Calculations on PdMnSb$_6$ (C2/m, no. 12) with r²SCAN+rVV10 yield an energy above hull of 33 meV/atom, a cohesive energy of 3.24 eV/atom, a states at Fermi level of 0.43 per eV per atom, an unenhanced Sommerfeld coefficient of 8.08 mJ/(mol K²), a density of 7.03 g/cm³ and a formation energy with spin-orbit coupling of -0.157 eV/atom.
With r2SCAN, we obtain for Zn$_2$Pd$_4$ScY (R$\bar{3}$m, no. 166) an energy above hull of 56 meV/atom, a cohesive energy of 4.20 eV/atom, a states at Fermi level of 0.51 per eV per atom, an unenhanced Sommerfeld coefficient of 9.68 mJ/(mol K²) and a density of 8.42 g/cm³.